When CdTlRbSe$_{2}$ in C2/m, No. 12 is calculated with PET-OMat-S+D3(BJ) (machine-learned potential) (remark: without LO-TO splitting), the highest phonon wavenumber at q = 0 (without LO–TO splitting) is 170 cm^-1. When Ga$_{2}$TiZn in P4/mmm, No. 123 (fixed MgTiGa$_{2}$ cell) is calculated with PET-MAD-S 1.6 (machine-learned potential) (remark: without LO-TO splitting), the highest phonon wavenumber at q = 0 (without LO–TO splitting) is 222 cm^-1. We ran DFT-r2SCAN on AlAgSiO$_{4}$ in I$\bar{4}$, No. 82 (remark: without LO-TO splitting) and found that its highest phonon wavenumber at q = 0 (without LO–TO splitting) is 968 cm^-1. When Mo2S3Te in P3m1 is calculated with rVV10 (remark: without LO-TO splitting), the highest phonon wavenumber at q = 0 (without LO–TO splitting) is 369 cm^-1. We ran DFT-r2SCAN on ThSO$_{6}$H$_{2}$ in Pnma, No. 62 (remark: without LO-TO splitting) and found that its highest phonon wavenumber at q = 0 (without LO–TO splitting) is 3737 cm^-1. We ran PBEsol+U on SnTa$_{3}$P$_{6}$O$_{24}$ in R3, No. 146 (remark: without LO-TO splitting) and found that its highest phonon wavenumber at q = 0 (without LO–TO splitting) is 1218 cm^-1. When Ca2Ti2SnSiO10 in C2 is calculated with DFT-r2SCAN (remark: without LO-TO splitting), the highest phonon wavenumber at q = 0 (without LO–TO splitting) is 929 cm^-1. When MgHgSi2P4 in I-4 is calculated with DFT-r2SCAN (remark: without LO-TO splitting), the highest phonon wavenumber at q = 0 (without LO–TO splitting) is 479 cm^-1. When AgPdCaSi$_{2}$ in I$\bar{4}$m2, No. 119 is calculated with PET-OMat-S (machine-learned potential) (remark: without LO-TO splitting), the highest phonon wavenumber at q = 0 (without LO–TO splitting) is 408 cm^-1. When hafnium titanate (HfTiO$_{4}$) in I$\bar{4}$m2, No. 119 is calculated with DFT-r2SCAN (remark: has imaginary modes; without LO-TO splitting), the highest phonon wavenumber at q = 0 (without LO–TO splitting) is 684 cm^-1. We ran MACE-MPA-0 (machine-learned potential) on Zr$_{3}$HfCa$_{4}$S$_{12}$ in Pm, No. 6 (remark: without LO-TO splitting) and found that its highest phonon wavenumber at q = 0 (without LO–TO splitting) is 349 cm^-1. When RhBaTeO$_{6}$ in P312, No. 149 is calculated with DFT-r2SCAN (remark: without LO-TO splitting), the highest phonon wavenumber at q = 0 (without LO–TO splitting) is 667 cm^-1. We ran DFT-PBEsol on CaSr$_{7}$N$_{4}$ in R3m, No. 160 (remark: without LO-TO splitting) and found that its highest phonon wavenumber at q = 0 (without LO–TO splitting) is 411 cm^-1. When Ti$_{2}$Ru in I4/mmm, No. 139 is calculated with DFT-r2SCAN (remark: without LO-TO splitting), the highest phonon wavenumber at q = 0 (without LO–TO splitting) is 346 cm^-1. We ran DFT-r2SCAN on YSi$_{3}$ in I4/mmm, No. 139 (remark: without LO-TO splitting) and found that its highest phonon wavenumber at q = 0 (without LO–TO splitting) is 404 cm^-1. When ZnHg$_{4}$Se$_{4}$Te in Imm2, No. 44 is calculated with Stillinger-Weber (force field) (remark: without LO-TO splitting), the highest phonon wavenumber at q = 0 (without LO–TO splitting) is 298 cm^-1. When YSm$_{2}$Zn in P4mm, No. 99 is calculated with DFT-PBEsol (remark: without LO-TO splitting), the highest phonon wavenumber at q = 0 (without LO–TO splitting) is 145 cm^-1. When L21 GaCo$_{2}$Fe (-0.75% [111] uniaxial strain) is calculated with DFT-HSE06 (remark: without LO-TO splitting), the highest phonon wavenumber at q = 0 (without LO–TO splitting) is 260 cm^-1. We ran r2SCAN+U on vanadium dioxide(M1) in P2$_{1}$/c, No. 14 (remark: without LO-TO splitting) and found that its highest phonon wavenumber at q = 0 (without LO–TO splitting) is 820 cm^-1. Experimentally, VO2 (P21/c) has a highest zone-centre phonon of 710 cm⁻¹ (low-temperature phase, infrared-active, E perpendicular to a_m, infrared spectroscopy). When Sn$_{3}$Si$_{7}$ in Imm2, No. 44 is calculated with DFT-PBEsol (remark: without LO-TO splitting), the highest phonon wavenumber at q = 0 (without LO–TO splitting) is 464 cm^-1. When B19 RhMo is calculated with DFT-r2SCAN (remark: without LO-TO splitting), the highest phonon wavenumber at q = 0 (without LO–TO splitting) is 218 cm^-1. When ScLiSi$_{2}$O$_{6}$ in C2/c, No. 15 is calculated with DFT-r2SCAN (remark: has imaginary modes; without LO-TO splitting), the highest phonon wavenumber at q = 0 (without LO–TO splitting) is 1084 cm^-1. When Li4TiO4 in Cmcm is calculated with DFT-r2SCAN (remark: without LO-TO splitting), the highest phonon wavenumber at q = 0 (without LO–TO splitting) is 766 cm^-1. When AlNi$_{2}$Mo in P4/mmm, No. 123 is calculated with DFT-PBEsol (remark: without LO-TO splitting), the highest phonon wavenumber at q = 0 (without LO–TO splitting) is 332 cm^-1. We ran PET-OMAD-S (machine-learned potential) on Al$_{5}$Mo$_{3}$ in Cmmm, No. 65 (remark: without LO-TO splitting) and found that its highest phonon wavenumber at q = 0 (without LO–TO splitting) is 411 cm^-1. When Sn2VS3Se3 in P3m1 (at 1 GPa) is calculated with r2SCAN+rVV10 (remark: without LO-TO splitting), the highest phonon wavenumber at q = 0 (without LO–TO splitting) is 353 cm^-1. We ran r2SCAN+D3(BJ) on ScSb$_{3}$SeTe$_{5}$ in Pm, No. 6 (remark: without LO-TO splitting) and found that its highest phonon wavenumber at q = 0 (without LO–TO splitting) is 235 cm^-1. We ran MACE-MPA-0 (machine-learned potential) on In$_{2}$KNaO$_{2}$ in Cm, No. 8 (remark: without LO-TO splitting) and found that its highest phonon wavenumber at q = 0 (without LO–TO splitting) is 343 cm^-1. We ran rVV10 on NiSn$_{2}$F$_{6}$ in P$\bar{3}$, No. 147 (remark: without LO-TO splitting) and found that its highest phonon wavenumber at q = 0 (without LO–TO splitting) is 388 cm^-1. We ran r2SCAN+rVV10 on Sr3Bi2 in R-3 (remark: without LO-TO splitting) and found that its highest phonon wavenumber at q = 0 (without LO–TO splitting) is 142 cm^-1. When CrLaTeO$_{6}$ in P$\bar{3}$1c, No. 163 is calculated with r2SCAN+U (remark: without LO-TO splitting), the highest phonon wavenumber at q = 0 (without LO–TO splitting) is 728 cm^-1. We ran DFT-r2SCAN on KSbP$_{2}$O$_{8}$ in R$\bar{3}$, No. 148 (remark: without LO-TO splitting) and found that its highest phonon wavenumber at q = 0 (without LO–TO splitting) is 1287 cm^-1.